First-principles data

Q: What does r2SCAN give for tetragonal RbK₂OsO₄ in I-4m2 (remark: other calculations of this phase find no net moment)?
A: The net moment is 1.00 μB/formula unit.

Q: What does HSEsol give for rhombohedral TlBiS₂ (thallium bismuth disulfide) in R-3m?
A: The net moment is 0.00 μB/formula unit.

Task: estimate the optB86b-vdW result for tetragonal LaOI (lanthanum oxide iodide) in P4/nmm.
Answer: net moment 0.00 μB/formula unit

Q: What does r2SCAN give for rhombohedral PbHf(BO₃)₂ in R-3?
A: The net moment is 0.00 μB/formula unit.

Q: What does r2SCAN give for TaPtAl in F-43m?
A: The net moment is 0.00 μB/formula unit.

Task: estimate the HSE03 result for rutile FeF2 in P42/mnm.
Answer: net moment 0.00 μB/formula unit

Task: estimate the r2SCAN result for trigonal ScFeOs₂Al₂ in P-3m1.
Answer: net moment 0.00 μB/formula unit

Task: estimate the r2SCAN result for orthorhombic Th₂AuZn₃ in Fmmm.
Answer: net moment 0.00 μB/formula unit

Q: What does r²SCAN+rVV10 give for Mg3CdSe4 in Amm2?
A: The net moment is 0.00 μB/formula unit.

Q: What does r2SCAN give for Mg3GeSe4 in Cmmm?
A: The net moment is 0.00 μB/formula unit.

Q: What does r2SCAN give for Rb2Zn3Sn2S8 in C222?
A: The net moment is 0.00 μB/formula unit.

Task: estimate the HSE06 result for KTiIO6 in P312.
Answer: net moment 0.00 μB/formula unit

Q: What does PBE give for hexagonal Rh₅B₄ in P6₃/mmc?
A: The net moment is 0.00 μB/formula unit.

Q: What does N12 give for orthorhombic CrNi₅ in Cmmm?
A: The net moment is 1.62 μB/formula unit.

Q: What does PBEsol give for rhombohedral Cu₃PdNi₄ in R-3m (remark: another spin order may be lower)?
A: The net moment is 1.81 μB/formula unit.

Task: estimate the r2SCAN result for tetragonal SrTiO in P4/nmm.
Answer: net moment 0.00 μB/formula unit

Q: What does r²SCAN+rVV10 give for orthorhombic Ba₂InSbTe₅ in Cmc2₁?
A: The net moment is 0.00 μB/formula unit.

Task: estimate the r²SCAN+rVV10 result for rhombohedral AlPO₄ (aluminium orthophosphate) in R-3.
Answer: net moment 0.00 μB/formula unit

Task: estimate the r2SCAN result for hexagonal EuAl₁₂O₁₉ in P6₃mc (remark: the magnetic order is undecided).
Answer: net moment 7.00 μB/formula unit

Q: What does r²SCAN+rVV10 give for orthorhombic CClF₃ (Freon 13) in Cmc2₁?
A: The net moment is 0.00 μB/formula unit.

Task: estimate the r2SCAN result for cubic BaSrCaFeSe₆ in F-43m (remark: another spin order may be lower).
Answer: net moment 3.54 μB/formula unit

Task: estimate the r²SCAN+rVV10 result for triclinic ReTe₂ (rhenium ditelluride) in P-1.
Answer: net moment 0.00 μB/formula unit

Task: estimate the r2SCAN result for hexagonal CaNi₃Pt₂ in P6/mmm.
Answer: net moment 2.38 μB/formula unit

Task: estimate the PBEsol result for Mn4OsSi in P2/m (remark: doubtful: it relaxed to a cell whose proportions differ from the given one's by over 8%; another spin order may be lower).
Answer: net moment 0.93 μB/formula unit